DFT results

GGA-PBEsol gives TiWAl10 (P312) (remark: doubtful) a largest local magnetic moment (spin contribution) of 0.305 μ_B.
HSE predicts that CdPb2O2BrCl (Cm, monoclinic) has a calculated minimum direct band gap of 3.39 eV, a calculated E_g (with SOC) of 3.04 eV and a calculated minimum vertical band gap in the presence of SOC of 3.20 eV.